Simulation summary

With DFT-r2SCAN, we obtain for Ir6 Mg5 W1 (space group Immm, no. 71) a stiffness coefficient c11 of 330 GPa, a stiffness coefficient c12 of 126 GPa, a stiffness coefficient c13 of 91.4 GPa, a stiffness coefficient c22 of 265 GPa, a stiffness coefficient c23 of 131 GPa and a stiffness coefficient c33 of 324 GPa. Calculations on B1 F5 Pd1 (space group C2/c, no. 15) with r²SCAN+rVV10 yield a stiffness coefficient c11 of 36.0 GPa, a stiffness coefficient c12 of 7.8 GPa, a stiffness coefficient c13 of 24.2 GPa, a stiffness coefficient c22 of 35.2 GPa, a stiffness coefficient c23 of 15.0 GPa and a stiffness coefficient c33 of 69.3 GPa. Calculations on Pd1 Ru2 Sc4 Zn1 (space group R-3m, no. 166) with DFT-r2SCAN yield a stiffness coefficient c11 of 193 GPa, a stiffness coefficient c12 of 98.7 GPa, a stiffness coefficient c13 of 91.7 GPa, a stiffness coefficient c33 of 199 GPa, a stiffness coefficient c44 of 47.4 GPa and a stiffness coefficient c14 of -8.7 GPa. With r²SCAN+U, we obtain for MnB4O7 (space group Cmcm) a stiffness coefficient c44 of 151 GPa, a stiffness coefficient c55 of 130 GPa and a stiffness coefficient c66 of 98.2 GPa. With DFT-r2SCAN, we obtain for Ag1 Bi1 Cu2 F8 (space group I422, no. 97) a stiffness coefficient c11 of 97.4 GPa, a stiffness coefficient c12 of 55.5 GPa, a stiffness coefficient c13 of 68.3 GPa, a stiffness coefficient c33 of 149 GPa, a stiffness coefficient c44 of 14.2 GPa and a stiffness coefficient c66 of 28.1 GPa. Calculations on ordered Mg0.8Zn0.2O (space group C2/m, no. 12) with DFT-r2SCAN yield a stiffness coefficient c46 of 20.3 GPa. Calculations on Ca1 O4 Ti2 (space group Cmcm, no. 63) with r²SCAN+U yield a stiffness coefficient c11 of 283 GPa, a stiffness coefficient c12 of 132 GPa, a stiffness coefficient c13 of 99.9 GPa, a stiffness coefficient c22 of 274 GPa, a stiffness coefficient c23 of 122 GPa and a stiffness coefficient c33 of 323 GPa. With r²SCAN+rVV10 and r²SCAN, we obtain for Cs2Hg3I8·H2O (space group Cm) a stiffness coefficient c46 of -2.0 GPa. With DFT-r2SCAN, we obtain for Sr2ZnGaN (space group P21/m) a stiffness coefficient c44 of 28.3 GPa, a stiffness coefficient c55 of 12.6 GPa, a stiffness coefficient c66 of 30.2 GPa, a stiffness coefficient c15 of 5.5 GPa, a stiffness coefficient c25 of -6.4 GPa and a stiffness coefficient c35 of 9.1 GPa. Calculations on Ga1 Ni6 Ti1 (space group P4/mmm, no. 123) with DFT-r2SCAN yield a stiffness coefficient c11 of 289 GPa, a stiffness coefficient c12 of 164 GPa, a stiffness coefficient c13 of 177 GPa, a stiffness coefficient c33 of 276 GPa, a stiffness coefficient c44 of 138 GPa and a stiffness coefficient c66 of 130 GPa. Calculations on Ga2 Ni7 Sc3 (space group R-3m, no. 166) with DFT-r2SCAN yield a stiffness coefficient c11 of 258 GPa, a stiffness coefficient c12 of 97.5 GPa, a stiffness coefficient c13 of 97.7 GPa, a stiffness coefficient c33 of 289 GPa, a stiffness coefficient c44 of 65.3 GPa and a stiffness coefficient c14 of 12.7 GPa. Calculations on Sc3Rh4 (space group R-3) with DFT-r2SCAN yield a stiffness coefficient c11 of 234 GPa, a stiffness coefficient c12 of 126 GPa, a stiffness coefficient c13 of 113 GPa, a stiffness coefficient c33 of 249 GPa, a stiffness coefficient c44 of 34.3 GPa and a stiffness coefficient c14 of -9.2 GPa.